r2SCAN+rVV10 gives glassy Si-Al-Ca-O-N (cation ratio Si:Al:Ca = 68:26:6, N/(N+O) = 0.45) (remark: a learned potential made the glass) a high-frequency relative permittivity (ε∞) of 3.16 and a total static dielectric constant of 7.44.
r2SCAN+rVV10 gives glassy Zn-In-O (cation ratio Zn:In = 56:44) (remark: a learned potential made the glass) a high-frequency relative permittivity (ε∞) of 4.49 and a total static dielectric constant of 15.3.
r2SCAN+rVV10 gives glassy In-Ga-Zn-O (cation ratio In:Ga:Zn = 44:28:28) (remark: a learned potential made the glass) a high-frequency relative permittivity (ε∞) of 4.21 and a total static dielectric constant of 14.4.
r2SCAN+rVV10 predicts that glassy SiPBAlOx (Si:P:B:Al = 64:20:9:7) (remark: a learned potential made the glass) has a high-frequency relative permittivity (ε∞) of 2.20 and a total static dielectric constant of 4.15.
r2SCAN+rVV10 predicts that glassy lanthanum titanium oxide (Ti/(La+Ti) = 0.2) (remark: a learned potential made the glass) has a high-frequency relative permittivity (ε∞) of 4.35 and a total static dielectric constant of 25.3.